| Compound | Symmetry | Functional | Result |
|---|---|---|---|
| Sc$_3$Pd$_{12}$Sn | P4/mmm | r²SCAN | formation energy relative to the convex hull 0.0 meV atom⁻¹; cohesive energy per atom 4.81 eV per atom; D(E$_F$) 0.52 per eV per atom; γ$_{bare}$ 19.7 mJ/(mol K²); mass density 10.07 g/cc; formation energy with SOC -0.771 eV per atom |
| Zr4InC2As | P-6m2 | r²SCAN | formation energy relative to the convex hull 48 meV atom⁻¹; cohesive energy per atom 6.38 eV per atom; D(E$_F$) 0.41 per eV per atom; γ$_{bare}$ 7.68 mJ/(mol K²); mass density 6.87 g/cc |
| K$_2$CePaSe$_4$ | P2/m | r²SCAN+rVV10 | formation energy relative to the convex hull 27 meV atom⁻¹; cohesive energy per atom 4.76 eV per atom; D(E$_F$) 0.36 per eV per atom; γ$_{bare}$ 6.88 mJ/(mol K²); mass density 5.23 g/cc; formation energy with SOC -1.767 eV per atom |
| NiRuTeO$_6$ | P$\bar{3}$1c | r²SCAN+U | formation energy relative to the convex hull 73 meV atom⁻¹; D(E$_F$) 0.11 per eV per atom; γ$_{bare}$ 2.43 mJ/(mol K²); mass density 6.43 g/cc; formation energy with SOC -1.163 eV per atom |